{"compound": "GeIrSc", "space_group": "Pnma", "method": "DFT (r2SCAN)", "remark": "metallic, and in good metals electrons carry most of the heat", "κ_el at 300 K from the Wiedemann–Franz relation [W m-1 K-1]": 7.5, "Pugh's ductility index (B/G)": 2.13, "speed of sound (longitudinal) [km s⁻¹]": 5.12, "sound velocity v_T (shear mode) [km s⁻¹]": 2.75, "Debye sound velocity v_D [km s⁻¹]": 3.07, "θ_D [K]": 358, "lower limit of lattice thermal conductivity [W m-1 K-1]": 0.91}
{"compound": "Hf3Si2", "space_group": "P4/mbm", "system": "+0.5% biaxial strain in the (001) plane", "method": "PET-OMat-S (machine-learned potential)", "lowest Γ-point phonon frequency excluding acoustic modes (imaginary reported as negative) [1/cm]": 98.07}
{"compound": "(001)-oriented SbVZr surface", "space_group": "I4/mmm", "system": "14.3 Å thick", "method": "hybrid DFT (HSE06)", "vacuum work function [eV]": 3.3}
{"compound": "P4/nmm SnO(001) on Cmce P(010)", "method": "r2SCAN+rVV10 with HSE06 band edges", "VBO (SnO relative to P) [eV]": 0.114, "CBO (SnO relative to P) [eV]": -0.0364}
{"compound": "As2Cl8Rb", "space_group": "C2/m", "method": "hybrid DFT (HSE06)", "calculated min. direct gap [eV]": 1.15}
{"compound": "Zr4PtAu3", "space_group": "Cm", "method": "DFT (r2SCAN)", "enthalpy of formation [eV per atom]": -0.7}
{"compound": "HfZrFe2", "space_group": "P4/mmm", "method": "DFT (r2SCAN)", "ε″ (interband, 0.5 eV)": 34, "ε″ (interband, 0.75 eV)": 39, "ε″ (interband, 1 eV)": 40, "ε″ (interband, 1.25 eV)": 33, "ε″ (interband, 1.5 eV)": 26, "ε″ (interband, 2 eV)": 22}
{"compound": "BaInLaSe4", "space_group": "P21", "method": "r2SCAN+rVV10", "volume per atom [A^3/atom]": 31}
{"compound": "AsGeInS", "space_group": "P3m1", "method": "hybrid DFT (HSE06)", "calculated min. direct gap [eV]": 1.20}
{"compound": "Bi4GeSe7", "space_group": "P-3m1", "method": "r2SCAN+rVV10", "bulk modulus [GPa]": 36}
{"compound": "Mg2Ni3P", "space_group": "P63/mmc", "method": "DFT (r2SCAN)", "density of states at the Fermi level [per eV per atom]": 0.58}
{"compound": "AlO4Ta", "space_group": "C2/m", "method": "DFT (r2SCAN)", "enthalpy of formation [eV per atom]": -3.2}